{"formula": "CuInHfS4", "sg": "Imma, No. 74", "case": "Al-on-Hf substitution, at the allowed chemical potentials that minimize its formation energy", "xc": "r2SCAN with HSE06 band edges", "formation energy with Fermi level in mid gap [eV]": 0.47}
{"formula": "K3PaSn2S6", "sg": "C2/m, No. 12", "case": "antisite K on the Sn sublattice, at the allowed chemical potentials that minimize its formation energy", "xc": "r2SCAN+rVV10 with HSE06 band edges", "formation energy with Fermi level in mid gap [eV]": -0.27}
{"formula": "CaZnO2", "sg": "Pna21, No. 33", "case": "Li-on-Zn substitution, at the allowed chemical potentials that minimize its formation energy", "xc": "r2SCAN with HSE06 band edges", "formation energy with Fermi level in mid gap [eV]": 0.61}
{"formula": "LaSbS2Br2", "sg": "P21/c", "case": "S on Br's site, site 4e at 0.42 0.12 0.37, in the growth that favours it most", "xc": "r2SCAN+rVV10 with HSE06 band edges", "formation energy with Fermi level in mid gap [eV]": 0.53}
{"formula": "BeZnGe2As4", "sg": "I-4, No. 82", "case": "Be monovacancy, at the allowed chemical potentials that minimize its formation energy", "xc": "r2SCAN with HSE06 band edges", "formation energy with Fermi level in mid gap [eV]": 1.00}
{"formula": "CuHgSCl", "sg": "Pmma, No. 51", "case": "Cl monovacancy, 2e position (0.25, 0, 0.06), grown under conditions most conducive to this defect", "xc": "r2SCAN+rVV10 with HSE06 band edges", "formation energy with Fermi level in mid gap [eV]": 1.12}
{"formula": "CuAl3P2Se2", "sg": "P-4m2", "case": "Mg on Cu's site, in the growth that favours it most", "xc": "r2SCAN with HSE06 band edges", "formation energy with Fermi level in mid gap [eV]": 0.60}
{"formula": "monoclinic BIT", "case": "Sn-on-Bi substitution, 2a site at x = 0.45, y = 0.25, z = 0.74, growth conditions giving the lowest defect formation energy", "xc": "r2SCAN with HSE06 band edges", "formation energy with Fermi level in mid gap [eV]": 0.82}
{"formula": "Be2SnGeP4", "sg": "I-4, No. 82", "case": "Ge monovacancy, at the allowed chemical potentials that minimize its formation energy", "xc": "r2SCAN with HSE06 band edges", "remark": "further charges may be stable", "formation energy with Fermi level in mid gap [eV]": 1.84}
{"formula": "AgCuGa2Te2Se2", "sg": "C2", "case": "Mg on Cu's site, in the growth that favours it most", "xc": "r2SCAN+rVV10 with HSE06 band edges", "formation energy with Fermi level in mid gap [eV]": 0.52}
{"formula": "strontium dihydroxide (Sr(OH)2)", "sg": "Pnma, No. 62", "case": "H monovacancy, growth environment most conducive to this defect, lattice site 4c (0.41, 0.25, 0.19)", "xc": "r2SCAN with HSE06 band edges", "formation energy with Fermi level in mid gap [eV]": 0.72}
{"formula": "Sr2ZnS3", "sg": "Pnma, No. 62", "case": "Li-on-Zn substitution, at the allowed chemical potentials that minimize its formation energy", "xc": "r2SCAN with HSE06 band edges", "formation energy with Fermi level in mid gap [eV]": -0.36}
{"formula": "Y4Ga2O9", "sg": "P21/c, No. 14", "case": "Mg-on-Y substitution, 4e position (0.27, 0.1, 0.8), grown under conditions most conducive to this defect", "xc": "r2SCAN with HSE06 band edges", "formation energy with Fermi level in mid gap [eV]": 0.79}
{"formula": "MgCd2ZnTe4", "sg": "I-4, No. 82", "case": "antisite Cd on the Zn sublattice, at the allowed chemical potentials that minimize its formation energy", "xc": "r2SCAN+rVV10 with HSE06 band edges", "formation energy with Fermi level in mid gap [eV]": 0.01}
{"formula": "Sr2Sb2O2Se3", "sg": "C2/m", "case": "N on Se's site, site 4i at 0.37 0 0.3, in the growth that favours it most", "xc": "r2SCAN with HSE06 band edges", "remark": "By its imaginary polar vibration the perfect crystal would distort at 0 K, and these numbers are for the undistorted form", "formation energy with Fermi level in mid gap [eV]": 2.28}
{"formula": "Cu2ZnSnS4", "sg": "I-4", "case": "Li on Zn's site, in the growth that favours it most", "xc": "r2SCAN with HSE06 band edges", "formation energy with Fermi level in mid gap [eV]": 0.27}
{"formula": "β-Ga2O3", "sg": "C2/m", "case": "interstitial Al, in the growth that favours it most", "xc": "r2SCAN with HSE06 band edges", "remark": "further charges may be stable", "formation energy with Fermi level in mid gap [eV]": 0.20}
{"formula": "Ca4MgSi2N6", "sg": "Fddd, No. 70", "case": "Si monovacancy, at the allowed chemical potentials that minimize its formation energy", "xc": "r2SCAN with HSE06 band edges", "formation energy with Fermi level in mid gap [eV]": 3.98}
{"formula": "A-type yttrium(III) oxide", "case": "Y monovacancy, at the allowed chemical potentials that minimize its formation energy", "xc": "r2SCAN with HSE06 band edges", "remark": "further charges may be stable", "formation energy with Fermi level in mid gap [eV]": 0.50}
{"formula": "AlV3O9", "sg": "C2/c, No. 15", "case": "Mg-on-Al substitution, at the allowed chemical potentials that minimize its formation energy", "xc": "r2SCAN with HSE06 band edges", "formation energy with Fermi level in mid gap [eV]": 1.05}
{"formula": "Li3SmSb2", "sg": "P-3m1, No. 164", "case": "Mg-on-Sm substitution, at the allowed chemical potentials that minimize its formation energy", "xc": "r2SCAN with HSE06 band edges", "formation energy with Fermi level in mid gap [eV]": 0.63}
{"formula": "Mg2Sn2As3P", "sg": "C2, No. 5", "case": "Li-on-Mg substitution, at the allowed chemical potentials that minimize its formation energy", "xc": "r2SCAN+rVV10 with HSE06 band edges", "formation energy with Fermi level in mid gap [eV]": 0.79}
{"formula": "BeSeO3·H2O", "sg": "P212121, No. 19", "case": "Li at an interstitial site, at the allowed chemical potentials that minimize its formation energy", "xc": "r2SCAN with HSE06 band edges", "remark": "further charges may be stable", "formation energy with Fermi level in mid gap [eV]": 1.82}
{"formula": "4H-carborundum", "sg": "P63mc, No. 186", "case": "Li-on-Si substitution, 2a site at x = 0, y = 0, z = 0, growth conditions giving the lowest defect formation energy", "xc": "r2SCAN with HSE06 band edges", "remark": "further charges may be stable", "formation energy with Fermi level in mid gap [eV]": 4.78}